DFT results

formula; space group; functional; main Raman peak position [1/cm]; area percentage of the strongest Raman peak; Raman efficiency dS/dΩ of the most intense line [×10⁻⁹ per cm per sr]; combined scattering efficiency of all Raman-active modes [×10⁻⁹ per cm per sr]; directionally averaged high-frequency permittivity
Ca3Sn2O7; Cmc21; r2SCAN meta-GGA; 609; 29; 62; 210; 3.74
Na2PdCl4; P4/ncc, no. 130; r2SCAN meta-GGA; 297; 45; 400; 900; 2.93
GeO; P212121, no. 19; r2SCAN meta-GGA; 254; 24; 4100; 17000; 6.38
Ag2MgSiSe4; I-42m, no. 121; r²SCAN+rVV10 and r²SCAN; 221; 45; 1800; 3900; 6.26
Sr2Sn3O8; P63mc, no. 186; r2SCAN meta-GGA; 632; 22; 38; 170; 3.40
GaAlAsP; R3m; r2SCAN meta-GGA; 247; 37; 550; 1500; 8.96
Ba3SrZn2W2O12; R3m, no. 160; r2SCAN meta-GGA; 828; 49; 250; 500; 4.52
β-ZnC2O4; -; r2SCAN meta-GGA; 1486; 37; 150; 390; 3.00